First-principles data

Ba2Ag2CoO2Se2 (space group No. 139) by SevenNet-0 (machine-learned potential) -> unit cell volume (18 atoms) 371.1 Å³, volume per atom 20.61 Å³
fcc palladium by DFT-PBEsol -> unit cell volume 58.45 Å³, number of atoms in the cell 4
Sr2Ag2Zn (space group No. 12) by BEEF-vdW -> unit cell volume 288.8 Å³, number of atoms in the cell 10
CsLuS2 (space group No. 194) by r²SCAN+D3(BJ)-ATM -> unit cell volume 219.1 Å³, number of atoms in the cell 8, volume per atom 27.39 Å³
zinc-blende CdSe (space group F-43m) by DFT-PBEsol -> unit cell volume (8 atoms) 225.9 Å³
Al5N2P2As (space group No. 160) by MACE-MPA-0 (machine-learned potential) -> unit cell volume (hexagonal axes) 504.5 Å³, number of atoms in the cell 30
HfZrTaNbGe2 (space group No. 15) by DFT-r2SCAN -> unit cell volume (24 atoms) 442.4 Å³
sodium gallate (space group No. 122) by DFT-r2SCAN -> unit cell volume (Z = 4) 205.3 Å³
ThCr2Si2-type BaRu2As2 by DFT-r2SCAN -> unit cell volume (Z = 2) 214.8 Å³
KLi2FeO3 (space group Cmcm) by DFT-r2SCAN -> unit cell volume 334.9 Å³, number of formula units Z 4, volume per atom 11.96 Å³
RbK2H2F (space group No. 139) by PET-MAD-S 1.6 (machine-learned potential) -> unit cell volume (12 atoms) 266.4 Å³
gold(I) chloride (space group No. 138) by r²SCAN+rVV10 -> unit cell volume 194.5 Å³, number of atoms in the cell 8
Hf3TiC2Se2 (space group No. 156) by DFT-r2SCAN -> unit cell volume (8 atoms) 122.2 Å³
KTlCu2Br2Cl2 (space group No. 5) by DFT-r2SCAN -> unit cell volume 463.8 Å³, number of atoms in the cell 16
CdZnSeTe (space group No. 156) by DFT (LDA) -> unit cell volume 107.3 Å³, number of formula units Z 1
wurtzite zinc selenide by PET-OMAD-S (machine-learned potential) -> unit cell volume 89.50 Å³, number of atoms in the cell 4
CuNiRh4S8 (space group No. 216) by DFT-PBE -> unit cell volume (56 atoms) 940.4 Å³, volume per atom 16.79 Å³
Zn3InGaO6 (space group No. 160) by DFT-r2SCAN -> unit cell volume (hexagonal axes) 387.5 Å³, number of atoms in the cell 33, volume per atom 11.74 Å³
Sc5Y3N8 (space group R-3m) by r²SCAN0 -> unit cell volume (hexagonal axes) 598.9 Å³, number of formula units Z 3
PdPtNi2 (space group No. 25) by SevenNet-0 (machine-learned potential) -> unit cell volume 52.98 Å³, number of formula units Z 1
Mo2VSnS8 (space group No. 44) by rVV10 -> unit cell volume 471.0 Å³, number of formula units Z 2
cesium hexachlorotungstate(IV) (space group No. 139) by r²SCAN+rVV10 -> unit cell volume 527.9 Å³, number of formula units Z 2
La3Y2Ga3O12 (space group No. 230) by DFT-r2SCAN -> unit cell volume 2261 Å³, number of atoms in the cell 160
NbVC (space group No. 129) by mBEEF -> unit cell volume (6 atoms) 72.15 Å³